Co₃FeP₄O₁₆ (space group Pm, no. 6) by r2SCAN+U and HSE06 -> single-crystal elastic constant C46 -1.2 GPa
GaCrGeO6 (space group P42nm) by r2SCAN+U -> single-crystal elastic constant C11 303 GPa, single-crystal elastic constant C12 194 GPa, single-crystal elastic constant C13 170 GPa, single-crystal elastic constant C33 482 GPa, single-crystal elastic constant C44 138 GPa, single-crystal elastic constant C66 220 GPa
Mg2Ga2S5 (space group P-3m1) by r2SCAN+rVV10 -> single-crystal elastic constant C11 122 GPa, single-crystal elastic constant C12 42.7 GPa, single-crystal elastic constant C13 16.4 GPa, single-crystal elastic constant C33 61.1 GPa, single-crystal elastic constant C44 16.5 GPa, single-crystal elastic constant C14 1.9 GPa
BiSn₂In (space group P4/mmm, no. 123) by r2SCAN+rVV10 -> single-crystal elastic constant C11 58.0 GPa, single-crystal elastic constant C12 41.0 GPa, single-crystal elastic constant C13 46.9 GPa, single-crystal elastic constant C33 73.1 GPa, single-crystal elastic constant C44 6.8 GPa, single-crystal elastic constant C66 27.5 GPa
β-AlNaO₂ by DFT (r2SCAN) -> single-crystal elastic constant C44 64.8 GPa, single-crystal elastic constant C55 33.7 GPa, single-crystal elastic constant C66 64.6 GPa
Mo₂Ta₆Ti (space group C2/m, no. 12) by DFT (r2SCAN) -> single-crystal elastic constant C44 54.4 GPa, single-crystal elastic constant C55 74.5 GPa, single-crystal elastic constant C66 70.4 GPa, single-crystal elastic constant C15 1.9 GPa, single-crystal elastic constant C25 -0.8 GPa, single-crystal elastic constant C35 -6.5 GPa
Zr2RhAu (space group Amm2) by DFT (r2SCAN) -> single-crystal elastic constant C44 18.6 GPa, single-crystal elastic constant C55 74.2 GPa, single-crystal elastic constant C66 80.5 GPa
AuPd₂La (space group Pmma, no. 51) by DFT (r2SCAN) -> single-crystal elastic constant C11 169 GPa, single-crystal elastic constant C12 72.7 GPa, single-crystal elastic constant C13 70.3 GPa, single-crystal elastic constant C22 187 GPa, single-crystal elastic constant C23 88.2 GPa, single-crystal elastic constant C33 131 GPa
Pd₄YCa (space group F4̄3m, no. 216) by DFT (r2SCAN) -> single-crystal elastic constant C11 156 GPa, single-crystal elastic constant C12 98.2 GPa, single-crystal elastic constant C44 51.7 GPa
BiInPd₂Ti₂ (space group I4̄2d, no. 122) by DFT (r2SCAN) -> single-crystal elastic constant C11 166 GPa, single-crystal elastic constant C12 96.2 GPa, single-crystal elastic constant C13 94.9 GPa, single-crystal elastic constant C33 161 GPa, single-crystal elastic constant C44 49.9 GPa, single-crystal elastic constant C66 49.0 GPa
Th6Mn23-type Fe₂₃Y₆ by DFT (r2SCAN) -> single-crystal elastic constant C11 194 GPa, single-crystal elastic constant C12 78.7 GPa, single-crystal elastic constant C44 71.8 GPa
C₄H₁₀I₃NZr (space group P1̄, no. 2) by r2SCAN+rVV10 -> single-crystal elastic constant C44 4.2 GPa, single-crystal elastic constant C55 6.1 GPa, single-crystal elastic constant C66 6.2 GPa, single-crystal elastic constant C14 0.6 GPa, single-crystal elastic constant C15 0.4 GPa, single-crystal elastic constant C16 2.2 GPa
Al₃ZnIr₂Ca₂ (space group Cm, no. 8) by DFT (r2SCAN) -> single-crystal elastic constant C44 59.8 GPa, single-crystal elastic constant C55 30.5 GPa, single-crystal elastic constant C66 29.8 GPa, single-crystal elastic constant C15 -2.9 GPa, single-crystal elastic constant C25 0.9 GPa, single-crystal elastic constant C35 6.0 GPa
PdSr₂Sb₂ (space group C2/m, no. 12) by r2SCAN+rVV10 -> single-crystal elastic constant C44 26.6 GPa, single-crystal elastic constant C55 29.1 GPa, single-crystal elastic constant C66 19.8 GPa, single-crystal elastic constant C15 -12.1 GPa, single-crystal elastic constant C25 -0.8 GPa, single-crystal elastic constant C35 -17.3 GPa
GaNa₃S₃ (space group P2₁/c, no. 14) by DFT (r2SCAN) -> single-crystal elastic constant C44 11.9 GPa, single-crystal elastic constant C55 14.7 GPa, single-crystal elastic constant C66 8.3 GPa, single-crystal elastic constant C15 -1.2 GPa, single-crystal elastic constant C25 7.6 GPa, single-crystal elastic constant C35 0.0 GPa
MnBaTeO₆ (space group P312, no. 149) by r2SCAN+U -> single-crystal elastic constant C11 215 GPa, single-crystal elastic constant C12 93.9 GPa, single-crystal elastic constant C13 56.1 GPa, single-crystal elastic constant C33 130 GPa, single-crystal elastic constant C44 37.8 GPa, single-crystal elastic constant C15 -17.4 GPa